Calculated properties

We ran r2SCAN on Ni₈Pt₂Si (nickel platinum silicide) (space group C2/m) (remark: metallic, and in good metals electrons carry most of the heat) and found that its Pugh ratio (K/G) is 2.82, its speed of longitudinal sound waves is 5.37 km s⁻¹, its vt is 2.63 km s⁻¹, its average speed of sound is 2.96 km s⁻¹, its ΘD is 391 K and its theoretical minimum κL is 1.2 W/m·K.